r2SCAN gives Fe3Se5S [P2/m] a volume of the unit cell (18 atoms) of 287.8 Å³. PBE predicts that La2MnFeO6 [P4/mmm] has a volume of the unit cell of 116.9 Å³ and a number of atoms in the cell of 10. rVV10 predicts that monoclinic Sb2SSeTe [P21/m] has a unit-cell volume of 298.6 Å³ and a number of formula units Z of 2. r2SCAN+rVV10 gives Pt8Sn [I4/mmm] a volume of the conventional unit cell of 279.2 Å³, a number of atoms in the cell of 18 and a volume per atom of 15.51 Å³. r2SCAN+U predicts that cubic MnMo2O4 [Fd-3m] has a conventional cell volume (Z = 8) of 702.2 Å³. PBE gives TiWO5 [Pmn21] a unit-cell volume (14 atoms) of 188.3 Å³ and a volume per atom of 13.45 Å³. r2SCAN predicts that cubic NaSrTlSn [F-43m] has a volume of the unit cell of 484.6 Å³ and a number of formula units Z of 4. LDA predicts that 3R-molybdenum diselenide has a cell volume V (hexagonal axes) of 173.5 Å³, a number of formula units Z of 3 and a volume per atom of 19.28 Å³. r2SCAN predicts that rhombohedral Ba2AuAs [R-3m] has a unit cell volume (hexagonal axes, 12 atoms) of 455.0 Å³. r2SCAN+rVV10 gives monoclinic NaLa2TaO6 [P21/c] a unit cell volume of 273.6 Å³, a number of formula units Z of 2 and a volume per atom of 13.68 Å³. PET-OMAD-S+D3(BJ) (machine-learned potential) predicts that rhombohedral phosphorus (P) [R-3m] has a unit-cell volume (hexagonal axes) of 462.9 Å³ and a number of atoms in the cell of 24. r2SCAN gives AgCu8B8C31N32 [Cm] a unit cell volume (160 atoms) of 2530 Å³. PBEsol predicts that tetragonal In2TiFCl4 [P4/mmm] has a unit cell volume (Z = 1) of 205.4 Å³. r2SCAN+rVV10 predicts that V2Ag3Zn [P4/mmm] (remark: not the ground state; doubtful) has a cell volume V (6 atoms) of 90.42 Å³. r2SCAN predicts that monoclinic LaFeMoO6 [P21/m] has a cell volume V (Z = 2) of 234.5 Å³ and a volume per atom of 13.03 Å³. PBEsol predicts that orthorhombic Mn5Co6Al [Cmmm] has a volume of the conventional unit cell (24 atoms) of 266.1 Å³. r2SCAN+rVV10 predicts that TiS2 [P-3m1] has a unit cell volume (Z = 1) of 57.82 Å³ and a volume per atom of 19.27 Å³. vdW-DF3-opt2 predicts that rock-salt lithium hydride has a unit cell volume of 63.52 Å³ and a number of formula units Z of 4. r2SCAN predicts that ferroelectric lithium niobate has a unit cell volume (hexagonal axes, Z = 6) of 317.4 Å³. rev-vdW-DF2 gives CoSO [P3m1] a cell volume V (Z = 1) of 35.65 Å³. r2SCAN+U predicts that alpha-vanadyl sulfate has a unit cell volume of 154.6 Å³, a number of formula units Z of 2 and a volume per atom of 11.04 Å³. optB88-vdW gives Cd4Hg2Se4TeS [Cm] a unit cell volume (24 atoms) of 740.2 Å³. r2SCAN-L predicts that PbTiO3 [P21/m] has a unit cell volume of 153.4 Å³ and a number of formula units Z of 2. PBEsol+SOC predicts that tetragonal Pb2SSe [P4/mmm] has a volume of the unit cell of 107.5 Å³, a number of formula units Z of 1 and a volume per atom of 26.88 Å³. r2SCAN predicts that LiSrPb [P-6m2] has a unit cell volume of 88.35 Å³ and a number of atoms in the cell of 3. EAM (force field) gives orthorhombic MoCo3 [Pmmn] (remark: doubtful: it relaxed to a cell whose proportions differ from the given one's by over 8%) a unit cell volume (Z = 2) of 97.00 Å³. MACE-MPA-0 (machine-learned potential) predicts that GeZn2O3 [P63mc] has a volume of the unit cell (Z = 2) of 167.5 Å³. r2SCAN predicts that cubic Ta6PtSn [Pm-3] has a volume of the conventional unit cell of 143.0 Å³, a number of formula units Z of 1 and a volume per atom of 17.87 Å³. r2SCAN predicts that orthorhombic TaTiNb5Pd [Immm] has a unit cell volume (16 atoms) of 277.2 Å³. PBEsol gives hexagonal HfTe [P-6m2] a cell volume of 45.36 Å³ and a number of atoms in the cell of 2. PBE predicts that Ru11Ir [Pmm2] has a unit cell volume (12 atoms) of 165.7 Å³. r2SCAN predicts that monoclinic Na5LiB6O12 [C2] has a unit-cell volume of 502.6 Å³ and a number of formula units Z of 2.